Calculated properties

1. potassium gold selenide (KAuSe₂) (space group P4/mbm): LDA unit cell volume (8 atoms) 201.6 Å³
2. CMnN₂ (space group P6₃/mmc): r²SCAN-L (remark: not the ground state) unit cell volume (8 atoms) 91.99 Å³, volume per atom 11.50 Å³
3. intermetallic La₃Ac₂ (space group R-3m): r²SCAN+rVV10 unit cell volume (hexagonal axes) 592.0 Å³, number of atoms in the cell 15, volume per atom 39.47 Å³
4. body-centered cubic Mg: PBE unit cell volume 45.72 Å³, number of atoms in the cell 2, volume per atom 22.86 Å³
5. Ta4NbV (space group C2/m): r²SCAN unit cell volume 209.2 Å³, number of atoms in the cell 12
6. hcp Fe (space group P6₃/mmc): MACE-MPA-0 (machine-learned potential) unit cell volume (2 atoms) 20.11 Å³
7. scandium vanadium fluoride (ScV₂F₁₁) (space group I4/mcm): PBE+U unit cell volume (Z = 4) 717.4 Å³, volume per atom 12.81 Å³
8. intermetallic HfAuAg (space group I4mm): vdW-DF-C09 unit cell volume (6 atoms) 107.9 Å³, volume per atom 17.98 Å³
9. intermetallic Hf₃TiNi₆ (space group Amm2): r²SCAN unit cell volume 282.5 Å³, number of formula units Z 2
10. actinium silver antimonide (AcAgSb₂) (space group I4/mmm): PBEsol unit cell volume 437.8 Å³, number of atoms in the cell 16
11. ordered Sc₀.₅Ga₀.₅N (space group P4/mmm): PBEsol unit cell volume (4 atoms) 41.70 Å³
12. CaGePRh₂ (space group I4mm): BEEF-vdW unit cell volume 173.3 Å³, number of atoms in the cell 10